Computed values

Within DFT-r2SCAN, Pt3InO6 [Cmmm] is found to have a ΔE_hull of 81 meV/atom, an energy of cohesion of 4.53 eV/atom, a density of states at the Fermi energy of 0.27 per eV per atom, a Sommerfeld parameter γ from the bare DOS at EF of 6.3 mJ/(mol K²), a density of 11.12 g/cm³ and a formation energy E_f calculated with spin–orbit coupling (SOC) of -0.889 eV/atom.